{"compound": "Ni2CoFe", "space_group": "P4/mmm", "system": "(203)-oriented surface", "method": "DFT-r2SCAN", "vacuum work function [eV]": 4.7}